First-principles data

formula  space group  theory  remark  result
ScTi3N4  Pm-3m  PET-OMAD-S (machine-learned potential)  -  unit cell volume 77.21 Å³; number of atoms in the cell 8
HfCoBaO₄  I4mm  PET-OMat-S (machine-learned potential)  -  cell volume (14 atoms) 193.1 Å³
C₁₄H₂₀N₆O₈S₂Zn  P1̄  r2SCAN+rVV10  -  cell volume (51 atoms) 493.2 Å³; volume per atom 9.670 Å³
Rh₂CaGe₂  I4/mmm  r²SCAN  -  unit cell volume (Z = 2) 178.8 Å³
AuNO₃  R3̄c  MS0  -  volume of the unit cell (hexagonal axes) 404.9 Å³; number of formula units Z 6
AuRu₉Fe₂  P4/mmm  r²SCAN  doubtful  unit cell volume (Z = 1) 164.2 Å³; volume per atom 13.69 Å³
L10 FeNi  P4/mmm  PBEsol  -  volume of the unit cell 21.76 Å³; number of formula units Z 1; volume per atom 10.88 Å³
lithium hexafluorostannate  P4₂/mnm  PBE  -  unit-cell volume 215.3 Å³; number of atoms in the cell 18
LTT NiLa₂O₄  -  r2SCAN+U  -  cell volume V 382.8 Å³; number of formula units Z 4
BiAgP₂Se₆  R3̄  vdW-DF3-opt2  -  conventional cell volume (hexagonal axes, 60 atoms) 1516 Å³
HgCdTe₂  P4̄m2  PBEsol  -  cell volume V 137.7 Å³; number of formula units Z 1
Cs₂ClBr  R3̄m  PET-OMAD-S (machine-learned potential)  -  cell volume (hexagonal axes) 522.9 Å³; number of atoms in the cell 12; volume per atom 43.58 Å³
PtLaSi  I4₁md  r²SCAN  -  unit-cell volume (12 atoms) 266.9 Å³; volume per atom 22.24 Å³
GeIrO₄  I4₁md  r²SCAN  -  cell volume V 241.0 Å³; number of atoms in the cell 24
Ca2SiSe4  Cmmm  SevenNet-l3i5 (machine-learned potential)  -  unit cell volume 385.3 Å³; number of formula units Z 2
Mo₉Ge  P2/m  r²SCAN  -  unit cell volume (10 atoms) 154.7 Å³
In3Ga4BAs8  P3m1  PBEsol  -  volume of the unit cell 377.4 Å³; number of formula units Z 1
Ga₂MoNb₂  P4/mbm  r²SCAN  -  conventional cell volume (Z = 2) 161.5 Å³
Zn₆TiZr₅  Cmmm  SevenNet-0 (machine-learned potential)  doubtful: it relaxed to a cell whose proportions differ from the given one's by over 8%  volume of the conventional unit cell (24 atoms) 435.5 Å³; volume per atom 18.15 Å³
AlRhBr2Cl4  C2/c  r2SCAN+rVV10  -  conventional cell volume (Z = 4) 750.7 Å³; volume per atom 23.46 Å³
HgAg  Pm3̄m  revPBE  -  unit cell volume (Z = 1) 42.72 Å³
YRuIn5  P4/mmm  PET-MAD-S 1.6 (machine-learned potential)  -  unit cell volume 160.0 Å³; number of atoms in the cell 7
CuAgIrCo  Pmm2  HSE12s  doubtful: it relaxed to a cell whose proportions differ from the given one's by over 8%  cell volume V 58.34 Å³; number of formula units Z 1; volume per atom 14.58 Å³
TiSnS4  P-3m1  PBE+D3(BJ)  -  unit-cell volume 122.6 Å³; number of formula units Z 1; volume per atom 20.44 Å³
SnAg₂MgSe₄  I4̄2m  PET-OMAD-S (machine-learned potential)  -  conventional cell volume (16 atoms) 427.4 Å³; volume per atom 26.71 Å³
Fe3CuAl4  I4/mmm  PBEsol  -  unit cell volume (Z = 2) 188.2 Å³
Ni₃IrGe₂Si₂  Pm  PBE  -  volume of the conventional unit cell (Z = 1) 108.9 Å³
Hg₄Br₃Cl₃I₂  Fmm2  PET-OMAD-S+D3(BJ) (machine-learned potential)  -  cell volume 1443 Å³; number of formula units Z 4
NaO₃I  R3m  r²SCAN  -  volume of the unit cell (hexagonal axes) 263.9 Å³; number of formula units Z 3
TaHf₃C₂N₂  R3̄m  r²SCAN  -  volume of the unit cell (hexagonal axes) 279.1 Å³; number of atoms in the cell 24
AgCuTiF₈  P3m1  PBEsol  -  conventional cell volume (Z = 1) 140.6 Å³
platinum monogermanide  P6₃/mmc  TPSS  -  unit cell volume (Z = 2) 68.66 Å³